Sr7W4O19 in C2/m; r²SCAN; net magnetic moment 0.00 μB per formula unit
NaNdS2 in R-3m; GGA-PBE (remark: other calculations of this phase find no net moment); magnetic moment per formula unit 3.0 μB